First-principles data

Task: estimate the r2SCAN+rVV10 result for Ni2VTeSe2 (P2_1/m).
Answer: mean atoms-in-molecules (AIM) charge on Ni 0.06 e, mean atoms-in-molecules (AIM) charge on V 1.27 e, mean atoms-in-molecules (AIM) charge on Te -0.23 e and mean atoms-in-molecules (AIM) charge on Se -0.58 e

Task: estimate the r²SCAN result for CrPd15Cu4 (P4/mmm).
Answer: average Bader volume per Cr atom 10.5 Å3, average Bader volume per Pd atom 15.3 Å3 and average Bader volume per Cu atom 11.2 Å3

Task: estimate the rVV10 result for Sr3In2O4Te2 (R-3m) (at 3 GPa).
Answer: average DOS within approximately ±0.4 eV of the Fermi level 0.279 states/eV per atom

Q: What does GGA-PBEsol give for CoPtCu10 (C2/m) (under an applied pressure of 1.5 GPa) (remark: without LO-TO splitting)?
A: The maximum zone-center phonon frequency (no LO-TO splitting) is 272 1/cm.

Q: What does r²SCAN give for FeCoGaSi (F-43m)?
A: The N(EF) is 0.21 per eV per atom.

Q: What does r²SCAN give for HfTiPd2 (P2_1/m)?
A: The volume dependence of the magnetic moment, ∂ln m/∂ln V is 1.67.

Q: What does GGA-PBEsol give for MnOF2 (P4/mmm)?
A: The E_form is -1.94 eV atom⁻¹.

Q: What does r2SCAN+SOC give for SrNbH5 (Pnnm)?
A: The spin splitting ΔEVB is 0.00 meV, the linear-in-k valence-band spin-splitting parameter is 0.00 eV Å, the conduction-band spin splitting Δc is 0.00 meV and the coefficient α of the linear-in-k spin splitting in the conduction band is 0.00 eV Å.